Computed values

Crystal  Space group  Method  Result
CsN₂O₆  No. 15  DFT (r2SCAN)  E_above_hull 51 meV per atom; E_coh 3.64 eV atom⁻¹; density of states at the Fermi level 0.94 per eV per atom; unenhanced Sommerfeld coefficient γ 20.07 mJ/(mol K²); crystal density 2.80 g/cm^3
CoSbS  No. 14  PBEsol+DMFT  Sommerfeld coefficient γ 0.888 mJ/(mol K²)
La6NTe5  C2/m  r2SCAN+rVV10  E_above_hull 93 meV per atom; E_coh 5.28 eV atom⁻¹; density of states at the Fermi level 0.65 per eV per atom; unenhanced Sommerfeld coefficient γ 18.5 mJ/(mol K²); crystal density 6.65 g/cm^3; ΔEf with SOC -1.715 eV atom⁻¹
V6SiC4  Cmcm  DFT (r2SCAN)  E_above_hull 43 meV per atom; E_coh 6.36 eV atom⁻¹; density of states at the Fermi level 0.51 per eV per atom; unenhanced Sommerfeld coefficient γ 13.2 mJ/(mol K²); crystal density 5.67 g/cm^3